{"compound": "double perovskite LiLa2RuO6", "method": "DFT-r2SCAN", "bulk modulus B [GPa]": 105}
{"compound": "O8 Sn5", "space_group": "No. 29", "method": "r²SCAN+rVV10", "bulk modulus B [GPa]": 63}
{"compound": "Mg4TiNb3N8", "space_group": "R-3m", "method": "DFT-r2SCAN", "bulk modulus B [GPa]": 223}
{"compound": "In1 N6 Sc3 Y2", "space_group": "No. 47", "method": "PET-MAD-S 1.6 (machine-learned potential)", "bulk modulus B [GPa]": 174}
{"compound": "Pa1 S3", "space_group": "No. 11", "method": "r²SCAN+rVV10", "bulk modulus B [GPa]": 41}
{"compound": "O5 Si1 Zn2", "space_group": "No. 44", "method": "DFT-r2SCAN", "bulk modulus B [GPa]": 102}
{"compound": "Ag2 S3 Se1 Y2", "space_group": "No. 8", "method": "DFT-r2SCAN", "bulk modulus B [GPa]": 68}
{"compound": "Ga2 Pt3 Sc1", "space_group": "No. 194", "method": "DFT-r2SCAN", "bulk modulus B [GPa]": 172}